DFT results

Within PBEsol, TiP2 (titanium diphosphide) in No. 12 is found to have a unit cell volume (Z = 4) of 180.1 Å³ and a volume per atom of 15.01 Å³.
HgSiF6 (mercuric hexafluorosilicate) in No. 148 was studied in r2SCAN, where its volume of the unit cell (hexagonal axes) equals 299.0 Å³ and its number of atoms in the cell equals 24.
Ge(TeO3)2 in No. 14 was studied in r2SCAN, where its conventional cell volume equals 276.1 Å³ and its number of formula units Z equals 2.
Within AM05, SrSnN2 in No. 129 is found to have a unit cell volume (Z = 2) of 135.4 Å³.
Within r²SCAN+rVV10, NiSnF6 in No. 148 is found to have a unit-cell volume (hexagonal axes) of 296.2 Å³, a number of formula units Z of 3 and a volume per atom of 12.34 Å³.
CuMnO(PO4) in No. 15 was studied in r2SCAN, where its unit cell volume (Z = 4) equals 352.3 Å³.
HfAuCuZn in No. 216 was studied in PBEsol, where its unit cell volume (16 atoms) equals 252.0 Å³.
Hf2Cd in No. 139 was studied in SevenNet-l3i5 (machine-learned potential), where its cell volume V (6 atoms) equals 131.5 Å³ and its volume per atom equals 21.92 Å³.
A15 Nb3Ga in Pm-3n was studied in r2SCAN, where its volume of the conventional unit cell (Z = 2) equals 137.7 Å³.
Within PBE+D3, LuAg2 in I4/mmm is found to have a unit cell volume (Z = 2) of 118.3 Å³ and a volume per atom of 19.72 Å³.
SnNbO3 in No. 46 was studied in r²SCAN+rVV10, where its unit cell volume (40 atoms) equals 600.0 Å³ and its volume per atom equals 15.00 Å³.
BaWSe3 in Pm-3m was studied in PET-OMat-S (machine-learned potential), where its volume of the conventional unit cell (Z = 1) equals 129.6 Å³ and its volume per atom equals 25.91 Å³.
thiogallate-type cadmium aluminum selenide was studied in PBEsol+D3, where its volume of the conventional unit cell equals 341.8 Å³ and its number of formula units Z equals 2.
Within PBE, NaLiBe2F6 in No. 15 is found to have a unit cell volume of 422.0 Å³ and a number of formula units Z of 4.
Within r²SCAN+rVV10, Cr2InAs3 in No. 187 is found to have a unit cell volume of 1331 Å³ and a number of atoms in the cell of 72.
Within r2SCAN, Li3NbS3Se in No. 160 is found to have a conventional cell volume (hexagonal axes) of 678.2 Å³ and a number of atoms in the cell of 24.
IrNiCuAl in No. 216 was studied in SOGGA11, where its volume of the conventional unit cell equals 209.1 Å³ and its number of formula units Z equals 4.
In4AlP3Sb2 in No. 160 was studied in PET-OMat-S (machine-learned potential), where its conventional cell volume (hexagonal axes) equals 869.4 Å³, its number of atoms in the cell equals 30 and its volume per atom equals 28.98 Å³.
Sr2ZnO3 in No. 15 was studied in HSE06, where its conventional cell volume (48 atoms) equals 729.5 Å³ and its volume per atom equals 15.20 Å³.
Cs2CuMnI3Cl3 in No. 42 was studied in r2SCAN, where its unit cell volume (40 atoms) equals 1364 Å³.
Within r2SCAN, KScP2O6 in No. 163 is found to have a conventional cell volume (20 atoms) of 274.4 Å³.
Ti3V2Si3 in P63/mcm was studied in r2SCAN, where its volume of the unit cell (16 atoms) equals 228.6 Å³.
Within PBE+D3(BJ), Cu2FCl in No. 123 is found to have a unit cell volume (4 atoms) of 56.19 Å³ and a volume per atom of 14.05 Å³.
Within MEAM (force field), Al2Pd3 in No. 139 (remark: doubtful: it relaxed to a cell whose proportions differ from the given one's by over 8%) is found to have a unit cell volume of 134.2 Å³ and a number of formula units Z of 2.
Cu2GeSe3 (copper germanium selenide) in No. 36 was studied in PET-MAD-S 1.6 (machine-learned potential), where its cell volume V equals 519.0 Å³, its number of atoms in the cell equals 24 and its volume per atom equals 21.62 Å³.
Within MACE-MPA-0 (machine-learned potential), Zn4S3Te in No. 38 is found to have a unit-cell volume of 359.1 Å³ and a number of atoms in the cell of 16.
Ba2BeSb2 in No. 72 was studied in r²SCAN+rVV10, where its cell volume (20 atoms) equals 676.6 Å³.
Ru3AlCo3 in No. 160 was studied in PBEsol (remark: not the ground state), where its unit-cell volume (hexagonal axes, 21 atoms) equals 257.6 Å³.
MgSnZn2Te4 in No. 82 was studied in r2SCAN, where its unit cell volume (16 atoms) equals 539.5 Å³ and its volume per atom equals 33.72 Å³.
Within r2SCAN, B2PSb in No. 156 is found to have a unit cell volume of 59.24 Å³, a number of formula units Z of 1 and a volume per atom of 14.81 Å³.
Within PBEsol, Si4GeSn3 in No. 146 is found to have a unit cell volume (hexagonal axes) of 533.8 Å³ and a number of formula units Z of 3.
Within r2SCAN, NaScTe2 in R-3m is found to have a unit cell volume (hexagonal axes) of 347.7 Å³ and a number of formula units Z of 3.